Calculated properties

With LAK, we obtain for AgAuBa4N2Rh2 [I4/mmm] a volume of the unit cell of 533.7 Å³, a number of formula units Z of 2 and a volume per atom of 26.68 Å³.

With MS0, we obtain for Cu9GeZn2 [P4/mmm] a volume of the unit cell (Z = 1) of 142.1 Å³.